[SCAN+rVV10] Sc2AlSi2 [P4/mbm]: calculated energy band gap = 0.00 eV
[HSE06 + SOC] YP₅ (yttrium pentaphosphide) [P2₁/m], holes: largest ratio of power factor to scattering time at 300 K = 4.7 ×10¹⁰ W/(m K² s), largest ratio of power factor to scattering time at 600 K = 14 ×10¹⁰ W/(m K² s)
[r²SCAN+U+rVV10] Cs₂CaCrBr₆ [C2/m]: electron effective mass = 4.10 mₑ
[DFT-PBEsol] Ta₃Ir₂PdGaAl₂ [Amm2]: heat of formation = -0.56 eV/atom
[DFT-HSE06] SbOBr [P4/nmm] (remark: doubtful: it relaxed to a cell whose proportions differ from the given one's by over 8%): average volume per atom = 22.2 Å³ per atom
[DFT-r2SCAN] LiYPtGe [F-43m]: heat of formation = -0.89 eV/atom
[r²SCAN with HSE06 band edges] Pr5Si2O8(SeO3)3F [P-1], Cl on O's site, site 2i at 0.36 0.67 0.09: E_ZPL (hole capture, initial charge -1) = 2.92 eV, lattice reorganization energy λ (h⁺ capture, initial q = -1) = 0.94 eV, mean phonon energy ħω for hole capture at q = -1 = 56 meV, S (Huang–Rhys, lower bound) for h⁺ capture at q = -1 = 16.7, classical activation energy for non-radiative capture of a hole by the defect with charge -1 = 1.05 eV, photoluminescence peak energy for radiative recombination of a valence-band hole with the defect in charge state -1 = 1.98 eV
[DFT-r2SCAN] Ta4NbW [P4/mmm], (110) surface, 9.2 Å film (remark: doubtful): density of states within about 0.2 eV of the Fermi energy = 1.006 states/eV per atom
[DFT-r2SCAN] Ru2NbIn [P4/mmm]: average volume per atom = 16.1 Å³ per atom
[HSEsol] magnetoplumbite-type strontium ferrite: lattice constant a = 5.832 angstrom, lattice constant c = 22.793 angstrom [expt.: a = 5.89, c = 23.04 Å (M-type hexagonal ferrite, 298 K)]
[DFT-r2SCAN] KLiBi₂F₈ [P-1]: mh* (4° from a) = 2.8 mₑ, hole effective mass along a direction 10° from [011] = 7.7 mₑ, effective mass of holes at 24° to the b-axis = 16 mₑ
[DFT-r2SCAN] monoclinic monocalcium gallate: one-dimensional r.m.s. amplitude of vibration of calcium atoms at 298 K = 0.097 angstrom, one-dimensional r.m.s. amplitude of vibration of gallium atoms at 298 K = 0.078 angstrom, one-dimensional r.m.s. amplitude of vibration of oxygen atoms at 298 K = 0.101 angstrom